When Fe₃Pd₈ (space group No. 12) is calculated with HSE06, the net magnetic moment is 12.55 μB per formula unit.